Within HSE06 with spin–orbit coupling, p-type carriers in AlTaS₄ (space group P2/m, No. 10) is found to have a S (300 K, doping 1e+18 cm⁻³) of 471 μV K⁻¹, a S (300 K, doping 1e+19 cm⁻³) of 280 μV K⁻¹, a S (300 K, doping 1e+20 cm⁻³) of 133 μV K⁻¹ and a S (300 K, doping 1e+21 cm⁻³) of 58 μV K⁻¹.